Computed values

Calculations on Sr$_7$YbIr$_2$O$_{12}$ (No. 155) with r²SCAN yield an energy above the hull (EAH) of 8 meV per atom, a cohesive energy of the solid of 5.45 eV atom⁻¹, a DOS at E$_F$ of 0.39 per eV per atom, a bare Sommerfeld coefficient of 20.0 mJ/(mol K²), a density of 7.10 g cm⁻³ and a formation energy per atom including spin-orbit coupling of -2.601 eV atom⁻¹.

With r²SCAN, we obtain for W$_2$RhIr$_5$ (No. 38) an energy above the hull (EAH) of 0.0 meV per atom, a cohesive energy of the solid of 7.48 eV atom⁻¹, a DOS at E$_F$ of 0.54 per eV per atom, a bare Sommerfeld coefficient of 10.24 mJ/(mol K²), a density of 20.67 g cm⁻³ and a formation energy per atom including spin-orbit coupling of -0.352 eV atom⁻¹.

With r2SCAN+rVV10, we obtain for non-crystalline silicon lanthanum titanium boron oxide (Si$_{0.55}$La$_{0.3}$Ti$_{0.1}$B$_{0.05}$O$_{1.825}$) (remark: a learned potential made the glass) a S$_{vib}$(300 K) of 2.13 k_B per atom and a zero-point vibrational energy (ZPVE) of 87.9 meV per atom.

Calculations on Ti$_2$RuRh (No. 225) with r²SCAN yield an energy above the hull (EAH) of 31 meV per atom, a cohesive energy of the solid of 6.07 eV atom⁻¹, a DOS at E$_F$ of 0.83 per eV per atom, a bare Sommerfeld coefficient of 7.88 mJ/(mol K²) and a density of 8.56 g cm⁻³.

With r2SCAN+rVV10, we obtain for TaS$_3$ (No. 12) an energy above the hull (EAH) of 0.0 meV per atom, a cohesive energy of the solid of 5.36 eV atom⁻¹, a DOS at E$_F$ of 0.10 per eV per atom, a bare Sommerfeld coefficient of 0.96 mJ/(mol K²), a density of 5.86 g cm⁻³ and a formation energy per atom including spin-orbit coupling of -0.957 eV atom⁻¹. As measured, TaS3 (phase not stated) has a density of 5.959 g/cm³ (x-ray).

Calculations on TiRh$_2$Co (No. 12) with PBEsol+DMFT yield a Sommerfeld coefficient of 14.300 mJ/(mol K²).

With r²SCAN, we obtain for Y$_4$Zn$_3$Ga (No. 166) an energy above the hull (EAH) of 15 meV per atom, a cohesive energy of the solid of 3.43 eV atom⁻¹, a DOS at E$_F$ of 0.86 per eV per atom, a bare Sommerfeld coefficient of 16.16 mJ/(mol K²) and a density of 5.69 g cm⁻³.

Calculations on K$_2$Co$_3$AcF$_{12}$ (No. 148) with r2SCAN+U yield an energy above the hull (EAH) of 66 meV per atom, a DOS at E$_F$ of 0.30 per eV per atom, a bare Sommerfeld coefficient of 13.0 mJ/(mol K²), a density of 4.36 g cm⁻³ and a formation energy per atom including spin-orbit coupling of -2.943 eV atom⁻¹.

With GGA-PBEsol, we obtain for Cu$_2$P (No. 225) a softest optical mode frequency at q = 0 (negative if unstable) of 158.4 1/cm, a mean coefficient of linear thermal expansion at T = 300 K of 14.27 ppm/°C, a thermodynamic Grüneisen parameter γ$_{th}$ at 300 K of 2.039, a heat capacity at constant pressure (300 K) of 71.67 J/(mol K) and a third-law entropy at 298.15 K of 95.04 J/(mol K).

Calculations on Y$_6$InGe$_2$Se$_3$ (No. 12) with r2SCAN+rVV10 yield an energy above the hull (EAH) of 95 meV per atom, a cohesive energy of the solid of 5.24 eV atom⁻¹, a DOS at E$_F$ of 0.34 per eV per atom, a bare Sommerfeld coefficient of 9.6 mJ/(mol K²) and a density of 5.64 g cm⁻³.

With r²SCAN, we obtain for Sc6SbAs3P2 (C2/m) an energy above the hull (EAH) of 33 meV per atom, a cohesive energy of the solid of 5.02 eV atom⁻¹, a DOS at E$_F$ of 0.13 per eV per atom, a bare Sommerfeld coefficient of 3.6 mJ/(mol K²), a density of 4.53 g cm⁻³ and a formation energy per atom including spin-orbit coupling of -1.516 eV atom⁻¹.

Calculations on Ni$_{11}$Ge$_2$Te$_4$ (No. 99) with r2SCAN+rVV10 yield an energy above the hull (EAH) of 22 meV per atom, a cohesive energy of the solid of 4.46 eV atom⁻¹, a DOS at E$_F$ of 0.51 per eV per atom, a bare Sommerfeld coefficient of 20.4 mJ/(mol K²), a density of 8.45 g cm⁻³ and a formation energy per atom including spin-orbit coupling of -0.213 eV atom⁻¹.

With PBEsol+DMFT, we obtain for LaRu$_2$Sb$_2$ (No. 69) a Sommerfeld coefficient of 7.790 mJ/(mol K²).

With r²SCAN, we obtain for Ba$_2$InGaO$_5$ (No. 74) a C$_V$,m at 50 K of 46.8 J/(mol K), a C$_V$,m at 100 K of 105.3 J/(mol K), a C$_V$,m at 200 K of 163.8 J/(mol K), a C$_V$,m at 298 K of 189.0 J/(mol K), a C$_V$,m at 600 K of 213.3 J/(mol K) and a C$_V$,m at 1000 K of 220.5 J/(mol K).

Calculations on Sn$_3$AsSe$_6$ (No. 11) with r2SCAN+rVV10 yield an energy above the hull (EAH) of 72 meV per atom, a cohesive energy of the solid of 3.29 eV atom⁻¹, a DOS at E$_F$ of 0.32 per eV per atom, a bare Sommerfeld coefficient of 7.5 mJ/(mol K²), a density of 5.79 g cm⁻³ and a formation energy per atom including spin-orbit coupling of -0.322 eV atom⁻¹.

With r²SCAN, we obtain for Y$_2$FeNi (No. 38) an energy above the hull (EAH) of 85 meV per atom, a cohesive energy of the solid of 4.50 eV atom⁻¹, a DOS at E$_F$ of 0.62 per eV per atom, a bare Sommerfeld coefficient of 5.84 mJ/(mol K²) and a density of 5.69 g cm⁻³.